First-principles data

* MoMn4Zn (F-43m): r2SCAN meta-GGA bulk modulus 123 GPa
* Co4Hf2Si4Zr (Immm, #71): r2SCAN meta-GGA bulk modulus 187 GPa
* Ni2CuAl (P4/mmm): DFT (PBEsol) bulk modulus 189 GPa
* CuSiF6·4H2O (P21/c, #14): r²SCAN+rVV10 bulk modulus 34 GPa
* AlOSr3 (Pm-3m, #221): SevenNet-l3i5 (machine-learned potential) bulk modulus 39 GPa
* CrP2Se6 (R3): r2SCAN meta-GGA bulk modulus 16 GPa
* rock-salt titanium nitride: PET-MAD, Reuss's bound at 300 K, on a structure that the potential relaxed and DFT didn't bulk modulus 241 GPa; vs observed: bulk modulus 325 GPa (cubic)
* CFN2Y (Cmcm, #63): PET-OMAD-S (machine-learned potential) bulk modulus 88 GPa
* Cr2Ni9Zn (P4/mmm, #123): r2SCAN meta-GGA bulk modulus 192 GPa
* calcite-type zinc carbonate: rev-vdW-DF2, Reuss's bound, as under hydrostatic pressure bulk modulus 119 GPa; vs observed: bulk modulus 124 GPa
* Cr5Mo (Cmmm, #65): r2SCAN meta-GGA bulk modulus 127 GPa
* thortveitite-type Mg2As2O7 (C2/m): r2SCAN meta-GGA bulk modulus 116 GPa
* ErHg4Zr3 (Im-3m, #229): r2SCAN meta-GGA bulk modulus 103 GPa
* PdPt2Si2Sr (P-3m1, #164): r2SCAN meta-GGA bulk modulus 115 GPa
* CPtTi2V (P4/mmm, #123): r2SCAN meta-GGA bulk modulus 203 GPa
* CdHgSe6Zn4 (P3m1, #156): MACE-MPA-0+D3(BJ) (machine-learned potential) bulk modulus 59 GPa
* Hf3CN (R3m): DFT (PBEsol) bulk modulus 194 GPa
* BaB6 (barium hexaboride) (Pm-3m, #221): r2SCAN meta-GGA bulk modulus 150 GPa
* ordered RbCd0.5Zn0.5P (P-6m2, #187): PET-MAD-S 1.6+D3(BJ) (machine-learned potential) bulk modulus 39 GPa
* InBi (indium bismuthide) (P4/nmm, #129): r²SCAN+rVV10 bulk modulus 36 GPa
* W3Ti (P4/mmm): r2SCAN meta-GGA bulk modulus 260 GPa
* N8Sc5Ti3 (R-3m, #166): r2SCAN meta-GGA bulk modulus 243 GPa
* CuMgO7P2 (P-1, #2): r2SCAN meta-GGA bulk modulus 66 GPa
* Pd2TaTi (P4mm, #99): DFT (PBEsol) bulk modulus 193 GPa
* Al2TaW (Cmmm, #65): SevenNet-0 (machine-learned potential) (remark: doubtful: it relaxed to a cell whose proportions differ from the given one's by over 8%) bulk modulus 194 GPa
* C21H13CdNO4 (P-1, #2): r²SCAN+rVV10 bulk modulus 21 GPa
* PtSO4 (platinum(II) sulfate) (Ibam, #72): r²SCAN+rVV10 bulk modulus 65 GPa
* LaP2PdRh (P4/nmm, #129): r2SCAN meta-GGA bulk modulus 146 GPa
* ThReB4 (Cmmm): r²SCAN+rVV10 bulk modulus 249 GPa
* Cu2Y (P6/mmm, #191): r2SCAN meta-GGA bulk modulus 88 GPa
* IrLiNdO6Pb (P21, #4): r2SCAN meta-GGA bulk modulus 48 GPa
* Ag2F7NO (P1, #1): r²SCAN+rVV10 bulk modulus 30 GPa